Calculated properties

DFT (r2SCAN) run on InTlRb2F6 (R-3) finished: shortest In–F distance = 2.08 Å, shortest Tl–F distance = 2.69 Å, shortest Rb–F distance = 2.80 Å
DFT (r2SCAN) run on RhNiCo (Imm2) finished: unscreened Drude plasma energy = 6.09 eV, lowest bare plasma energy over all polarisations = 5.58 eV, Q_LSP (−ε′/ε″) at 633 nm = 0.51, solar absorptance of an opaque sample = 27 %, visible light transmission (VLT) through a 10 nm film = 15 %, width of the hyperbolic region = 0.00 eV
r2SCAN+rVV10 run on LaBiS (P4/nmm) finished: bulk modulus = 69 GPa
r2SCAN+rVV10 run on Mo2B(101) [I4/mcm]/Te2O5(001) [P21] stack finished: shortest interatomic distance across the interface = 1.42 Å, interface dipole Δ = -1.42 eV